[DFT (r2SCAN)] Li₂Se₂AsPS₂ (Pm), 1:1 superlattice: formation energy from the elements = -0.68 eV atom⁻¹
[r²SCAN+rVV10] Rb2ThSnTe4 (P2/m): formation energy from the elements = -1.16 eV atom⁻¹
[DFT (r2SCAN)] ZrIrSi (zirconium iridium silicide) (Pnma): formation energy from the elements = -1.20 eV atom⁻¹
[DFT (PBEsol)] Hf₃Zr₃VBi₂ intermetallic (P6̄2m): formation energy from the elements = -0.25 eV atom⁻¹
[DFT-LDA] Au2GeTe3 (Imm2) (remark: doubtful: it includes the strain energy of another functional's geometry): formation energy from the elements = 0.01 eV atom⁻¹
[DFT (r2SCAN)] HgZnCr2O8 (P-3m1): formation energy from the elements = -1.50 eV atom⁻¹
[DFT (r2SCAN)] Ca₃AlAs₃ (calcium aluminum arsenide) (Pnma): formation energy from the elements = -1.27 eV atom⁻¹
[DFT-LDA] Ag₂CdSiSSe₃ (Cm) (remark: doubtful: it includes the strain energy of another functional's geometry): formation energy from the elements = -0.31 eV atom⁻¹
[r²SCAN+U] CaNiScO₄ (calcium nickel scandium oxide) (P2₁): formation energy from the elements = -2.64 eV atom⁻¹
[r²SCAN+rVV10] Mn₂Te₃ (manganese telluride) (C2/m): formation energy from the elements = -0.46 eV atom⁻¹
[hybrid DFT (HSE06)] CsGaPH (P3m1): formation energy from the elements = -0.40 eV atom⁻¹
[DFT (r2SCAN)] CaYMg₂ intermetallic (P4/mmm): formation energy from the elements = -0.09 eV atom⁻¹
[DFT (r2SCAN)] Cu₂MgInSe₄ (copper magnesium indium selenide) (I4̄): formation energy from the elements = -0.67 eV atom⁻¹
[r²SCAN+U] Cu₃TiF₈ (copper titanium fluoride) (P1): formation energy from the elements = -2.36 eV atom⁻¹
[PBE0] olivine-type NaGdGeO₄: formation energy from the elements = -2.52 eV atom⁻¹
[DFT (PBEsol)] VSiSb (P4/nmm): formation energy from the elements = -0.38 eV atom⁻¹